| crystal | symmetry | system | method | remark | result | measured |
|---|---|---|---|---|---|---|
| CrB-type scandium monosilicide (ScSi) | Cmcm, #63 | - | DFT-r2SCAN | - | C_p(300 K) 45.2 J/(mol K); specific heat c at T = 300 K 0.618 kJ/(kg K); electronic specific heat C_el 0.6 J/(mol K) | - |
| K3MoSe4 | I-43m | - | PBEsol+DMFT | - | Sommerfeld coefficient γ 25.224 mJ/(mol K²) | - |
| monoclinic AgCa2Sb2 | C2/m, #12 | - | r2SCAN+rVV10 | - | energy above the ground-state hull 100 meV per atom; cohesive energy E_c 3.46 eV/atom; density of states at the Fermi energy 0.08 per eV per atom; bare linear specific-heat coefficient γ_b 1.00 mJ/(mol K²); ρ 5.31 g/cm3; energy of formation including the spin-orbit interaction -0.819 eV/atom | - |
| Ag2ZnSiS4 | Pmn21 | - | DFT-r2SCAN | - | phonon entropy S_ph(50 K) 44.8 J/(mol K); phonon entropy S_ph(100 K) 102.4 J/(mol K); phonon entropy S_ph(200 K) 195.2 J/(mol K); phonon entropy S_ph(298 K) 262.4 J/(mol K); phonon entropy S_ph(600 K) 392.8 J/(mol K); phonon entropy S_ph(1000 K) 492.8 J/(mol K) | - |
| tetragonal AgCo2Hf2 | P4/mbm, #127 | - | PBEsol+DMFT | - | Sommerfeld coefficient γ 10.460 mJ/(mol K²) | - |
| monoclinic SnAg3Sb | P21/m, #11 | - | DFT-r2SCAN | - | energy above the ground-state hull 114 meV per atom; cohesive energy E_c 2.78 eV/atom; density of states at the Fermi energy 0.36 per eV per atom; bare linear specific-heat coefficient γ_b 4.25 mJ/(mol K²); ρ 8.71 g/cm3; energy of formation including the spin-orbit interaction 0.109 eV/atom | - |
| tetragonal ordered TiVSi2As1.5P0.5 | I4mm, #107 | - | PBEsol+DMFT | - | Sommerfeld coefficient γ 6.090 mJ/(mol K²) | - |
| monoclinic VCoO4 | C2/m, #12 | - | r2SCAN+U | - | constant-volume heat capacity (Cv, 50 K) 6.6 J/(mol K); constant-volume heat capacity (Cv, 100 K) 29.4 J/(mol K); constant-volume heat capacity (Cv, 200 K) 74.4 J/(mol K); constant-volume heat capacity (Cv, 298 K) 102.0 J/(mol K); constant-volume heat capacity (Cv, 600 K) 133.2 J/(mol K); constant-volume heat capacity (Cv, 1000 K) 143.4 J/(mol K) | - |
| monoclinic silver monofluoride (AgF) | P21/m, #11 | - | DFT-r2SCAN | - | energy above the ground-state hull 9 meV per atom; cohesive energy E_c 3.02 eV/atom; density of states at the Fermi energy 0.03 per eV per atom; bare linear specific-heat coefficient γ_b 0.16 mJ/(mol K²); ρ 7.35 g/cm3 | AgF (Fm-3m): cohesive energy 571 kJ/mol, or 2.96 eV per atom (heats of formation), density 7.076 g/cm³ (293 K) |
| rhombohedral InRh8Y3 | R3m, #160 | - | DFT-r2SCAN | - | energy above the ground-state hull 30 meV per atom; cohesive energy E_c 5.50 eV/atom; density of states at the Fermi energy 0.87 per eV per atom; bare linear specific-heat coefficient γ_b 24.7 mJ/(mol K²); ρ 9.64 g/cm3 | - |
| pseudowollastonite (calcium metasilicate) (CaSiO3) | C2/c, #15 | - | DFT-r2SCAN | - | phonon entropy S_ph(50 K) 5.0 J/(mol K); phonon entropy S_ph(100 K) 21.5 J/(mol K); phonon entropy S_ph(200 K) 57.5 J/(mol K); phonon entropy S_ph(298 K) 88.5 J/(mol K); phonon entropy S_ph(600 K) 157.5 J/(mol K); phonon entropy S_ph(1000 K) 216.0 J/(mol K) | CaSiO3 (wollastonite, P-1): standard entropy 82 J/(mol K) (298.15 K, calorimetry) |
| tetragonal SnPd5Mg4 | P4/mmm, #123 | - | DFT-r2SCAN | - | energy above the ground-state hull 55 meV per atom; cohesive energy E_c 3.71 eV/atom; density of states at the Fermi energy 0.36 per eV per atom; bare linear specific-heat coefficient γ_b 8.5 mJ/(mol K²); ρ 7.65 g/cm3; energy of formation including the spin-orbit interaction -0.643 eV/atom | - |
| monoclinic Zn2Cu2Ni3 | C2/m, #12 | - | DFT-r2SCAN | - | energy above the ground-state hull 71 meV per atom; cohesive energy E_c 3.60 eV/atom; density of states at the Fermi energy 0.62 per eV per atom; bare linear specific-heat coefficient γ_b 10.22 mJ/(mol K²); ρ 9.02 g/cm3 | - |
| a-Se50Sb25Te20Ag5 | - | - | r2SCAN+rVV10 | a learned potential made the glass | vibrational contribution to the entropy at 300 K 5.65 k_B per atom; E_ZPE 20.2 meV per atom | - |
| rhombohedral ordered Mg0.5Hg0.5Te | R3m, #160 | - | r2SCAN+rVV10 | - | phonon entropy S_ph(50 K) 22.6 J/(mol K); phonon entropy S_ph(100 K) 44.2 J/(mol K); phonon entropy S_ph(200 K) 73.4 J/(mol K); phonon entropy S_ph(298 K) 92.2 J/(mol K); phonon entropy S_ph(600 K) 126.4 J/(mol K); phonon entropy S_ph(1000 K) 151.6 J/(mol K) | - |
| tetragonal FeTa2Si2 | P4/mbm, #127 | at p = 4 GPa | PBEsol+DMFT | - | Sommerfeld coefficient γ 2.215 mJ/(mol K²) | - |